{"compound": "In₆MoO₁₂", "space_group": "R3̄", "method": "DFT-r2SCAN", "unit cell volume (hexagonal axes) [Å³]": 700.5, "number of atoms in the cell": 57}
{"compound": "TaRuZn₂", "space_group": "Fm3̄m", "method": "MACE-MPA-0 (machine-learned potential)", "unit cell volume (16 atoms) [Å³]": 235.8}
{"compound": "KLi2Bi", "space_group": "Fm-3m", "method": "r²SCAN+rVV10", "unit cell volume [Å³]": 388.3, "number of formula units Z": 4}
{"compound": "MgInAl", "space_group": "P4/nmm", "method": "DFT-r2SCAN", "unit cell volume (6 atoms) [Å³]": 125.5}
{"compound": "half-Heusler ScPtSn", "method": "BEEF-vdW", "unit cell volume (Z = 4) [Å³]": 268.5, "volume per atom [Å³]": 22.38}
{"compound": "CdSb-type ZnAs", "method": "revPBE+D3", "unit cell volume [Å³]": 299.5, "number of atoms in the cell": 16}
{"compound": "SrTi₂O₄", "space_group": "Cmcm", "method": "PET-OMat-S (machine-learned potential)", "unit cell volume [Å³]": 325.7, "number of atoms in the cell": 28}
{"compound": "Tl₂Sc₂SnSe₆", "space_group": "C2/m", "method": "r²SCAN+rVV10", "unit cell volume (22 atoms) [Å³]": 611.8}
{"compound": "NiAg₃", "space_group": "P6₃/mmc", "method": "DFT-r2SCAN", "unit cell volume [Å³]": 124.4, "number of formula units Z": 2}
{"compound": "Zr₄GaC₂P", "space_group": "P6̄m2", "method": "DFT-HSE06", "unit cell volume [Å³]": 130.2, "number of formula units Z": 1}
{"compound": "tetragonal LaC₂", "method": "DFT (LDA)", "unit cell volume (Z = 2) [Å³]": 96.72}
{"compound": "CdZnSe₂", "space_group": "R3m", "method": "DFT-PBEsol", "unit cell volume (hexagonal axes) [Å³]": 302.7, "number of formula units Z": 3, "volume per atom [Å³]": 25.23}
{"compound": "NbRe2S2Se4", "space_group": "P3m1", "method": "BEEF-vdW", "unit cell volume (9 atoms) [Å³]": 197.7}
{"compound": "PdCoSi2", "space_group": "P21", "method": "DFT-PBEsol", "unit cell volume [Å³]": 97.43, "number of formula units Z": 2}
{"compound": "WMoP₂Br₂", "space_group": "P3m1", "method": "r²SCAN+rVV10", "unit cell volume (6 atoms) [Å³]": 115.4}
{"compound": "Pb₄SSe₃", "space_group": "Pmm2", "method": "DFT (LDA)", "remark": "doubtful", "unit cell volume (8 atoms) [Å³]": 216.4, "volume per atom [Å³]": 27.05}
{"compound": "hcp Ag", "space_group": "P63/mmc", "method": "SCAN", "unit cell volume [Å³]": 34.16, "number of atoms in the cell": 2, "volume per atom [Å³]": 17.08}
{"compound": "diopside (CaMgSi₂O₆)", "space_group": "C2/c", "method": "PBE+D3", "unit cell volume [Å³]": 442.4, "number of atoms in the cell": 40}
{"compound": "NaCrF₃ perovskite", "space_group": "P1̄", "method": "r²SCAN+U", "unit cell volume (Z = 4) [Å³]": 254.4}
{"compound": "alpha-SnWO₄", "method": "DFT-r2SCAN", "unit cell volume [Å³]": 330.7, "number of formula units Z": 4}
{"compound": "Hf₂TaAlC₄", "space_group": "Pmmm", "method": "r²SCAN+SOC", "unit cell volume [Å³]": 92.35, "number of atoms in the cell": 8}
{"compound": "Zn₂HfSiO₆", "space_group": "R3", "method": "DFT-PBEsol", "unit cell volume (hexagonal axes, Z = 3) [Å³]": 303.1}
{"compound": "TiP", "space_group": "P6₃/mmc", "method": "DFT-PBEsol", "unit cell volume (4 atoms) [Å³]": 61.32}
{"compound": "LiGe₂P₃", "space_group": "Imm2", "method": "HSE06+D3", "unit cell volume (Z = 2) [Å³]": 232.6}
{"compound": "HfZrSe₁₀", "space_group": "Amm2", "method": "optPBE-vdW", "unit cell volume (24 atoms) [Å³]": 659.0}
{"compound": "GaBP₂", "space_group": "P4̄m2", "method": "DFT (LDA)", "unit cell volume [Å³]": 61.44, "number of formula units Z": 1, "volume per atom [Å³]": 15.36}
{"compound": "Sr₄Sn₄O₁₁", "space_group": "P1", "method": "DFT-r2SCAN", "unit cell volume (19 atoms) [Å³]": 268.9}
{"compound": "MgZrZn₂", "space_group": "Fm3̄m", "method": "DFT (LDA)", "unit cell volume (16 atoms) [Å³]": 259.6}
{"compound": "ScPd₅Cu₂", "space_group": "Pbam", "method": "DFT-r2SCAN", "unit cell volume [Å³]": 233.3, "number of atoms in the cell": 16}
{"compound": "GeSi₅C₂", "space_group": "R3m", "method": "GFN1-xTB (tight binding)", "remark": "doubtful: it relaxed to a cell whose proportions differ from the given one's by over 8%", "unit cell volume (hexagonal axes) [Å³]": 395.5, "number of formula units Z": 3}
{"compound": "NaBa₂InO₂(O₂)₂", "space_group": "C2", "method": "DFT-r2SCAN", "unit cell volume (Z = 2) [Å³]": 303.4}
{"compound": "InU3O10", "space_group": "P-1", "method": "r²SCAN+U", "unit cell volume [Å³]": 214.3, "number of formula units Z": 1}